Simulation summary

compound	symmetry	functional	cell volume (Z = 4) [Å³]
SrV2O6	C2/m	r²SCAN	518.4